Computed values

RPA@r2SCAN gives AlIn2As2Sb in P-3m1 a formation energy per atom of -0.13 eV/atom.
DFT-PBEsol predicts that BiAgCa2S4 in P2/m has a formation energy per atom of -1.17 eV/atom.
DFT (r2SCAN) gives IrRuMg2P2 in Ibam a formation energy per atom of -0.60 eV/atom.
r2SCAN+rVV10 gives CaTlCs2Br6 in Fm-3m a formation energy per atom of -1.70 eV/atom.
r2SCAN+rVV10 predicts that CuLiSiS3 in Cc has a formation energy per atom of -0.87 eV/atom.
DFT (r2SCAN) predicts that Pd3MgCa2Sb4 in P-4m2 has a formation energy per atom of -0.75 eV/atom.
DFT-PBEsol predicts that Hg5SeTe4 in I-4m2 has a formation energy per atom of -0.15 eV/atom.
r2SCAN+rVV10 gives Sr4GeP4 in P42/nmc a formation energy per atom of -1.13 eV/atom.